Calculated properties

According to r2SCAN, HfTi3N2 in Amm2 has a reflectance at 450 nm of 48 %, a reflectance at 550 nm of 49 %, a reflectance at 633 nm of 48 % and a reflectance at 650 nm of 48 %.

According to r2SCAN, an Ag2HgGeS4(110) slab in Pna2_1 (remark: perhaps lowered by a distortion) has a γ_surf of 0.31 J/m².

At the r²SCAN with HSE06 band edges level, N replacing Bi in half-Heusler DyNiBi (at the defect's most favorable μ limit) shows a formation energy for E_F in the middle of the band gap of 4.85 eV.

According to r²SCAN+rVV10, Rb2AuBr in Cmcm has a 4p orbital population per Rb atom (occupied states) of 6.0, a rubidium 4p band centre (filled states only, valence band top at zero) of -11.71 eV, a 5d orbital population per Au atom (occupied states) of 9.9, a gold 5d band centre (filled states only, valence band top at zero) of -2.95 eV, a 4p orbital population per Br atom (occupied states) of 5.8 and a bromine 4p band centre (filled states only, valence band top at zero) of -3.44 eV.

At the r²SCAN+rVV10 with HSE06 band edges level, a TiO2(112) (I4_1/amd)/orthorhombic Sr3As4(010) stack shows a VBO (film − the substrate) of -3.31 eV and a CBO (film − the substrate) of -0.852 eV.

At the r2SCAN level, WMoNi4 in Pmmm shows a mean imaginary dielectric constant ε₂ due to interband transitions at wavelengths of 800 to 2500 nm of 39.

At the PET-OMAD-S (machine-learned potential) level, the (100) surface of Rb2AgBiCl6 in I4/m (14.6 Å film) shows a γ_surf of 0.18 J/m².

According to r²SCAN+rVV10, a Mg2HgTe3(010) slab in Imm2 has a γ_surf of 0.36 J/m².

At the r2SCAN level, ScMn6Ge6 in P6/mmm shows a mean vibrational wavenumber of the Sc sublattice of 199 1/cm, a mean vibrational wavenumber of the Mn sublattice of 234 1/cm and a mean vibrational wavenumber of the Ge sublattice of 169 1/cm.

According to PBEsol, La6MgIn in Fm-3m has an electron-phonon-coupling-weighted log-average phonon energy of 6.2 meV, a defect-free London length λ_L of 81 nm, a ξ_0 (clean limit) of 31 nm, a superconducting gap variation over the Fermi surface of 17 % and a λ⟨ω²⟩ of 67 meV².

According to r2SCAN, NbCo4Al in F-43m (-0.75% [001] uniaxial strain) has a theoretical density of 8.308 g/cm³, a mean distance to the closest neighbouring atom of 2.435 Å, a smallest first-neighbour distance of cobalt of 2.296 Å, a longest Co–neighbour distance in the first coordination sphere of 2.354 Å and an average lateral strain of 0.262 %.

At the LDA level, Ti2Ni in I4/mcm shows a DOS near E_F (about ±0.2 eV) of 1.545 states/eV per atom.

According to r2SCAN, BaMg2Sn2 in I4/mmm has a Ba-5d N(E_F) per eV per Ba atom of 0.30, a Sn-5s N(E_F) per eV per Sn atom of 0.034 and a Sn-5p N(E_F) per eV per Sn atom of 0.25.

According to r2SCAN, Na5AuO4 in C2/m has a theoretical smallest direct gap of 2.18 eV and a bandgap calculated with spin–orbit coupling (SOC) of 2.19 eV.

According to r2SCAN, Re2Au7Al2Si2 in I4/mmm has a K_0 of 175 GPa.

According to r2SCAN, Sc2NbC2Se in P-3m1 has a net spin moment of 0.00 Bohr magnetons per atom.